DFT (r2SCAN) run on cubic LaYRhIr (F-43m) finished: formation enthalpy = -0.74 eV per atom
RPA@r²SCAN run on hexagonal TiRuPt (P63/mmc) finished: formation enthalpy = -0.65 eV per atom